ZrTiTe2 (space group P-3m1) was studied in r²SCAN+rVV10, where its total magnetization per formula unit equals 0.00 μ_B.
Within r²SCAN+U+rVV10, Zr2TiCl6 (space group P63/m) is found to have a total magnetization per formula unit of 0.00 μ_B.
Within LDA, RuPd2 (space group P-3m1) is found to have a total magnetization per formula unit of 0.00 μ_B.
CoF3 (space group I41/amd, No. 141) was studied in r²SCAN+U, where its total magnetization per formula unit equals 0.00 μ_B.
In3AsSe3 (space group R3m) was studied in r²SCANh, where its total magnetization per formula unit equals 0.00 μ_B.
Within r²SCAN+rVV10, Sb4O4BrF3 (space group P-1, No. 2) is found to have a total magnetization per formula unit of 0.00 μ_B.
Sr2Ir3O8 (space group P4132) was studied in r²SCAN+rVV10 (remark: the magnetic order is undecided), where its total magnetization per formula unit equals 0.96 μ_B.
Within r2SCAN, La2Te (space group I4/mmm) is found to have a total magnetization per formula unit of 0.00 μ_B.
Within r2SCAN, zircon-type CrEuO4 is found to have a total magnetization per formula unit of 7.00 μ_B.
MnCaBr4Cl2 (space group C2, No. 5) was studied in LDA+U (remark: another spin order may be lower), where its total magnetization per formula unit equals 3.00 μ_B.
Within r²SCAN+rVV10, BeZnS2 (space group Pmn21, No. 31) is found to have a total magnetization per formula unit of 0.00 μ_B.
V2Se3 (space group R-3, No. 148) was studied in LDA (remark: another spin order may be lower), where its total magnetization per formula unit equals 0.96 μ_B.
Fe7Hf2 (space group C2/m, No. 12) was studied in OFR2, where its total magnetization per formula unit equals 13.87 μ_B.
Within r2SCAN, Al2NiAc (space group Cmcm, No. 63) is found to have a total magnetization per formula unit of 0.00 μ_B.
Within optB86b-vdW, Ge3Te4 (space group R-3m, No. 166) is found to have a total magnetization per formula unit of 0.00 μ_B.
BiAc2Te (space group Pmmn, No. 59) was studied in r2SCAN, where its total magnetization per formula unit equals 0.00 μ_B.